Formula, Symmetry, Functional, Remark, Result
monoclinic Fe5CoNi, "Cm, #8", PBEsol, -, unit cell volume 154.7 Å³; number of atoms in the cell 14
6H-SiC, P63mc, Tersoff (force field), -, unit cell volume 117.6 Å³; number of formula units Z 6; volume per atom 9.798 Å³
hexagonal PbSi4C7, "P-6, #174", GFN1-xTB (tight binding), -, unit cell volume 175.2 Å³; number of atoms in the cell 12
cubic SrTiO3, -, PET-OMAD-S (machine-learned potential), -, unit cell volume 58.85 Å³; number of atoms in the cell 5
triclinic C10H18N8NiO2, "P-1, #2", r²SCAN+rVV10, -, unit cell volume 323.7 Å³; number of formula units Z 1
monoclinic ordered Mg0.1Hg0.1Zn0.8Se0.6Te0.4, "C2, #5", PET-OMat-S (machine-learned potential), -, unit cell volume (40 atoms) 1079 Å³; volume per atom 26.97 Å³
monoclinic Gd2Sc2BI5, "C2/m, #12", r²SCAN+rVV10, -, unit cell volume (Z = 2) 620.4 Å³; volume per atom 31.02 Å³
orthorhombic ScTi2N3, "Immm, #71", PET-OMAD-S (machine-learned potential), -, unit cell volume (12 atoms) 117.6 Å³
NiAs-type AlAs, -, OFR2, -, unit cell volume 72.03 Å³; number of formula units Z 2
orthorhombic Na3LiS4, "Amm2, #38", SevenNet-0 (machine-learned potential), doubtful: it relaxed to a cell whose proportions differ from the given one's by over 8%, unit cell volume 381.4 Å³; number of formula units Z 2
hcp Nb, -, PET-OMat-S (machine-learned potential), -, unit cell volume (2 atoms) 37.72 Å³; volume per atom 18.86 Å³
rutile-type FeF2, -, HSE06+D3, D3 may have made this false, unit cell volume 72.36 Å³; number of atoms in the cell 6
orthorhombic ordered KNa0.5Li0.5ZnSe2, "C222, #21", PBEsol, -, unit cell volume (20 atoms) 477.1 Å³
chalcopyrite CuAlS2, I-42d, HSE06, -, unit cell volume 298.9 Å³; number of formula units Z 4; volume per atom 18.68 Å³
rhombohedral LaTeF, "R-3m, #166", PET-MAD-S 1.6 (machine-learned potential), -, "unit cell volume (hexagonal axes, Z = 6) 515.0 Å³"
monoclinic Ca4FeMnNiC5, "Cm, #8", PBEsol, -, unit cell volume 370.4 Å³; number of formula units Z 2
Ni6CuAgIn4, I4/mmm, r2SCAN, -, unit cell volume (Z = 2) 340.0 Å³
tetragonal InAlSb2, "P-4m2, #115", LDA, -, unit cell volume 124.9 Å³; number of formula units Z 1; volume per atom 31.22 Å³
cubic ordered W0.5Mo0.5, "Fd-3m, #227", r2SCAN, -, unit cell volume (16 atoms) 252.5 Å³; volume per atom 15.78 Å³
YTlSe2, R-3m, LDA, -, "unit cell volume (hexagonal axes, Z = 3) 320.7 Å³"
orthorhombic InGaNAs, "Pmn21, #31", AM05, -, unit cell volume 149.2 Å³; number of formula units Z 2
trigonal Ga2PAs, "P3m1, #156", PBE+D3, doubtful: the cell isn't fully relaxed, unit cell volume 88.00 Å³; number of formula units Z 1; volume per atom 22.00 Å³
monoclinic Ge2Sb2Te5, "Cm, #8", PET-MAD-S 1.6 (machine-learned potential), -, unit cell volume (Z = 2) 573.3 Å³
trigonal Pb3SSe2, "P-3m1, #164", r2SCAN, -, unit cell volume (Z = 1) 171.0 Å³
orthorhombic Ta2SiGe, "Amm2, #38", r2SCAN, -, unit cell volume 126.4 Å³; number of formula units Z 2
monoclinic ordered LaSi0.5Ge0.5, "P21/m, #11", r2SCAN, -, unit cell volume (8 atoms) 212.0 Å³
rhombohedral Zn2GeO4, "R-3, #148", r²SCAN+rVV10, -, unit cell volume (hexagonal axes) 1663 Å³; number of formula units Z 18
NaSbI4, C2/m, r²SCAN+rVV10, -, unit cell volume 463.9 Å³; number of atoms in the cell 12
La3YMn4Ge4, P4mm, PBE, -, unit cell volume (Z = 1) 258.8 Å³
orthorhombic W3VCN, "Imm2, #44", MACE-MPA-0 (machine-learned potential), -, unit cell volume (Z = 2) 145.0 Å³; volume per atom 12.08 Å³
monoclinic GeNb2O6, "C2/c, #15", r2SCAN, -, unit cell volume 456.1 Å³; number of formula units Z 4; volume per atom 12.67 Å³
monoclinic HfSnO4, "P21/m, #11", PBE, -, unit cell volume (Z = 2) 143.7 Å³